DFT results

When Sr2EuI6 in C2/m is calculated with r2SCAN+rVV10, the hole mass mh along the layers is 28 mₑ, the mh* (DOS) is 16 mₑ, the effective density of states in the valence band at 300 K is 1.6e+21 per cm³, the E(VB) − E(VB−1) in the spin channel of the valence-band maximum is 0.00 eV and the absolute VBM↑–VBM↓ separation is 2.53 eV.
When UBr3F in C2/m is calculated with r2SCAN+rVV10, the hole mass mh along the layers is 11 mₑ, the mh* (DOS) is 7.4 mₑ, the effective density of states in the valence band at 300 K is 5.1e+20 per cm³, the E(VB) − E(VB−1) in the spin channel of the valence-band maximum is 0.00 eV and the absolute VBM↑–VBM↓ separation is 1.16 eV.
We ran r2SCAN+rVV10 on Co3Ta4Se12 in P-1 and found that its hole mass mh along the layers is 0.32 mₑ, its mh* (DOS) is 2.2 mₑ, its effective density of states in the valence band at 300 K is 7.9e+19 per cm³, its E(VB) − E(VB−1) in the spin channel of the valence-band maximum is 0.03 eV and its absolute VBM↑–VBM↓ separation is 0.01 eV.